{"compound": "Bi3InO6", "space_group": "Cmc21", "system": "(1 3 0) face", "method": "band alignment in G0W0 (on r2SCAN's bands)", "remark": "about 0.8 eV more on a face of like energy", "E_vac − E_VBM (G0W0, lowest-energy surface) [eV]": 6.29, "surface G0W0 electron affinity [eV]": 2.97}
{"compound": "Ba2BiSbO6", "space_group": "R-3", "system": "(11-20) surface", "method": "G0W0 from r2SCAN, with the vacuum from r2SCAN", "E_vac − E_VBM (G0W0, lowest-energy surface) [eV]": 6.02, "surface G0W0 electron affinity [eV]": 2.75}